Calculated properties

Task: estimate the DFT (r2SCAN) result for tetragonal Fe$_{8}$Zn (space group I4/mmm, no. 139).
Answer: DOS within ~0.2 eV of E$_{F}$ 0.626 states/eV per atom, spin polarization near E$_{F}$ -50.57 % and maximum site-projected spin moment 2.804 μ_B

Task: estimate the TM result for MoNi4 (space group I4/m) (-3% biaxial strain in the (001) plane).
Answer: DOS within ~0.2 eV of E$_{F}$ 1.099 states/eV per atom